First-principles data

Q: What does DFT (r2SCAN) give for NaBaAlWO6(011) surface (space group P1)?
A: The surface energy per unit area is 0.7 J/m².

Task: estimate the DFT (r2SCAN) result for FeCoPt2(221) surface (space group P4/mmm).
Answer: surface energy per unit area 2.3 J/m²

Task: estimate the DFT (r2SCAN) result for UPd2Ge2(103) surface (space group I4/mmm) (top layer Pd, then Ge).
Answer: surface energy per unit area 1.1 J/m²

Task: estimate the HISS result for Ba2Pd6AlSb(11-20) surface (space group R-3m) (13.7 Å thin film) (remark: doubtful: it includes the strain energy of another functional's geometry).
Answer: surface energy per unit area 0.8 J/m²

Task: estimate the DFT-PBEsol result for the (10-14) surface of Pt3Ga2Te2 (space group R-3m) (remark: perhaps lowered by a distortion).
Answer: surface energy per unit area 0.6 J/m²

Q: What does DFT (r2SCAN) give for LaPd2Al2(101) surface (space group P4/nmm)?
A: The surface energy per unit area is 1.4 J/m².

Q: What does N12-SX give for the (100) surface of NaBeP (space group P4/nmm) (11.2 Å film) (remark: doubtful: it includes the strain energy of another functional's geometry)?
A: The surface energy per unit area is 0.7 J/m².

Q: What does PET-MAD-S 1.6 (machine-learned potential) give for the (11-20) surface of BeZn4S5 (space group R3m) (5.6 Å film)?
A: The surface energy per unit area is 0.6 J/m².

Task: estimate the DFT (LDA) result for IrAlO4(100) surface (space group Cmmm) (12.4 Å thin film) (remark: doubtful: it includes the strain energy of another functional's geometry).
Answer: surface energy per unit area 2.7 J/m²

Task: estimate the DFT (r2SCAN) result for Cu2BeGeSe4(101) surface (space group I-4) (remark: may be polar).
Answer: surface energy per unit area 0.5 J/m²

Task: estimate the DFT (r2SCAN) result for FeCoGe4(110) surface (space group Cmmm) (top layer half a plane of Co, then Ge).
Answer: surface energy per unit area 1.8 J/m²

Task: estimate the r2SCAN+rVV10 result for the (010) surface of Ga2TeSe2 (space group Cc).
Answer: surface energy per unit area 0.5 J/m²